Calculated properties

MnSO₃·3H₂O (P2₁2₁2₁) by r²SCAN+U+rVV10 → net moment per formula unit 0.00 μB
TiTa₂InB₄ (Pmmm) by r2SCAN meta-GGA → net moment per formula unit 0.00 μB
CeAu4Si2 (Cmmm) by r2SCAN meta-GGA → net moment per formula unit 1.04 μB
Ca₃Ga₃NbSi₂O₁₄ (P321) by r²SCAN+rVV10 → net moment per formula unit 0.00 μB
Fe₂RhAu (C2/m) by r2SCAN meta-GGA (remark: another spin order may be lower) → net moment per formula unit 7.24 μB
NdB₂C₂ (P4/mbm) by r2SCAN meta-GGA (remark: 4f moments left out) → net moment per formula unit 0.00 μB
NbSeO₄ (Cmm2) by r²SCAN+rVV10 → net moment per formula unit 0.00 μB
Li2PdAl (F-43m) by DFT (PBE) → net moment per formula unit 0.00 μB
Eu2AmMoO6 (P-1) by r²SCAN+U → net moment per formula unit 21.0 μB
NdTeF (Cmme) by HSE06 hybrid DFT → net moment per formula unit 0.00 μB
PbMn₂Cl₆ (P3̄1m) by HSE12s (remark: other calculations of this phase find no net moment) → net moment per formula unit 10.00 μB
WSeS (P63mc) by HSE06+D3 → net moment per formula unit 0.00 μB